Calculated properties

- CoGeF$_6$ (space group R$\bar{3}$): PBEsol, harmonic top of the phonon spectrum by PBEsol 647 cm⁻¹, most imaginary phonon (negative, or 0 if there is none) by PBEsol 0 cm⁻¹, lowest optical phonon at Γ (negative if imaginary) by PBEsol 123 cm⁻¹
- SmAg2In (space group Fm-3m): PBEsol, harmonic top of the phonon spectrum by PBEsol 151 cm⁻¹, frequency of the most imaginary phonon by PBEsol (negative, or 0 if there is none) 0 cm⁻¹, lowest optical phonon at Γ (negative if imaginary) by PBEsol 91 cm⁻¹
- DyPtGe (space group Pnma): PBEsol, harmonic top of the phonon spectrum by PBEsol 233 cm⁻¹, most imaginary phonon (negative, or 0 if there is none) by PBEsol 0 cm⁻¹, lowest optical phonon at Γ (negative if imaginary) by PBEsol 72 cm⁻¹, mean frequency of Ge's vibrations by PBEsol 173 cm⁻¹, root-mean-square displacement of Ge along one axis at 298 K by PBEsol 0.079 Å, root-mean-square displacement of Ge along one axis at 0 K by PBEsol 0.0398 Å
- AlB2-type holmium diboride: PBEsol, harmonic top of the phonon spectrum by PBEsol 684 cm⁻¹, most imaginary phonon (negative, or 0 if there is none) by PBEsol 0 cm⁻¹, lowest optical phonon at Γ (negative if imaginary) by PBEsol 344 cm⁻¹
- terbium palladium germanide (TbPd₂Ge₂) (space group I4/mmm): PBEsol, harmonic top of the phonon spectrum by PBEsol 280 cm⁻¹, most imaginary phonon (negative, or 0 if there is none) by PBEsol 0 cm⁻¹, lowest optical phonon at Γ (negative if imaginary) by PBEsol 81 cm⁻¹, mean frequency of Ge's vibrations by PBEsol 179 cm⁻¹, root-mean-square displacement of Ge along one axis at 298 K by PBEsol 0.092 Å, root-mean-square displacement of Ge along one axis at 0 K by PBEsol 0.0414 Å
- T′-phase Eu$_2$CuO$_4$: PBEsol, harmonic top of the phonon spectrum by PBEsol 556 cm⁻¹, most imaginary phonon (negative, or 0 if there is none) by PBEsol 0 cm⁻¹, lowest optical phonon at Γ (negative if imaginary) by PBEsol 119 cm⁻¹